Simulation summary

Formula	Symmetry	Theory	Result
Ac3Cu2RuO9	C2/m, monoclinic	r²SCAN+U	Vzz at the Cu nucleus 21.3 ×10²¹ V/m²; EFG asymmetry (Cu) 0.05; magnitude of e²qQ/h at the Cu site 113 MHz; maximum copper nuclear quadrupole resonance (NQR) frequency 56.7 MHz; Vzz at the Ru nucleus 4.63 ×10²¹ V/m²; EFG asymmetry (Ru) 0.05
W2MoTe2Se4	P3m1, trigonal	r²SCAN+rVV10	Vzz at the Mo nucleus -8.02 ×10²¹ V/m²; EFG asymmetry (Mo) 0.00; magnitude of e²qQ/h at the Mo site 4.27 MHz; maximum molybdenum nuclear quadrupole resonance (NQR) frequency 1.28 MHz
CuAlGeTe4	I-4, tetragonal	r²SCAN+rVV10	Vzz at the Te nucleus 43.4 ×10²¹ V/m²; EFG asymmetry (Te) 0.77
K3Tl3CdF8	R-3m	r2SCAN meta-GGA	Vzz at the K nucleus 2.00 ×10²¹ V/m²; EFG asymmetry (K) 0.50; magnitude of e²qQ/h at the K site 2.92 MHz; maximum potassium nuclear quadrupole resonance (NQR) frequency 1.52 MHz; Vzz at the Tl nucleus 7.99 ×10²¹ V/m²; EFG asymmetry (Tl) 0.64
Ba2Pd6SiAs	R-3m, rhombohedral	r2SCAN meta-GGA	Vzz at the As nucleus 1.41 ×10²¹ V/m²; EFG asymmetry (As) 0.00; magnitude of e²qQ/h at the As site 10.6 MHz; maximum arsenic nuclear quadrupole resonance (NQR) frequency 5.32 MHz
C26H32B2N2P2	P-1	r²SCAN+rVV10	Vzz at the B nucleus 1.05 ×10²¹ V/m²; EFG asymmetry (B) 0.05; magnitude of e²qQ/h at the B site 1.03 MHz; maximum boron nuclear quadrupole resonance (NQR) frequency 0.515 MHz; Vzz at the P nucleus -8.31 ×10²¹ V/m²; EFG asymmetry (P) 0.07
MgI2·8H2O	Cmce, orthorhombic	r²SCAN+rVV10	Vzz at the Mg nucleus -0.73 ×10²¹ V/m²; EFG asymmetry (Mg) 0.71; magnitude of e²qQ/h at the Mg site 3.53 MHz; maximum magnesium nuclear quadrupole resonance (NQR) frequency 0.980 MHz; Vzz at the I nucleus 7.28 ×10²¹ V/m²; EFG asymmetry (I) 0.02
AgGa7Al3	P3m1, trigonal	r2SCAN meta-GGA	Vzz at the Ag nucleus -4.04 ×10²¹ V/m²; EFG asymmetry (Ag) 0.00; Vzz at the Al nucleus -1.37 ×10²¹ V/m²; EFG asymmetry (Al) 0.09; magnitude of e²qQ/h at the Al site 4.86 MHz; maximum aluminum nuclear quadrupole resonance (NQR) frequency 1.45 MHz
Sc4Cu3In	R-3m, rhombohedral	r2SCAN meta-GGA	Vzz at the In nucleus -2.52 ×10²¹ V/m²; EFG asymmetry (In) 0.00; magnitude of e²qQ/h at the In site 47.0 MHz; maximum indium nuclear quadrupole resonance (NQR) frequency 7.83 MHz
LaInO3	P6_3cm, hexagonal	r2SCAN meta-GGA	Vzz at the In nucleus -16.8 ×10²¹ V/m²; EFG asymmetry (In) 0.04; magnitude of e²qQ/h at the In site 314 MHz; maximum indium nuclear quadrupole resonance (NQR) frequency 52.4 MHz
Y2NiRh2Si3	Amm2	r2SCAN meta-GGA	Vzz at the Ni nucleus 4.36 ×10²¹ V/m²; EFG asymmetry (Ni) 0.87; magnitude of e²qQ/h at the Ni site 17.1 MHz; maximum nickel nuclear quadrupole resonance (NQR) frequency 9.55 MHz
V2WAl	Ama2, orthorhombic	r2SCAN meta-GGA	Vzz at the W nucleus 29.3 ×10²¹ V/m²; EFG asymmetry (W) 0.13; Vzz at the Al nucleus 0.55 ×10²¹ V/m²; EFG asymmetry (Al) 0.32; magnitude of e²qQ/h at the Al site 1.94 MHz; maximum aluminum nuclear quadrupole resonance (NQR) frequency 0.572 MHz